Simulation summary

IrSb3 (Im-3) by r2SCAN meta-GGA -> cell volume V 811.2 Å³, number of atoms in the cell 32
Sc3GaN4 (Cmmm) by MACE-MPA-0+D3(BJ) (machine-learned potential) -> cell volume V 172.4 Å³, number of atoms in the cell 16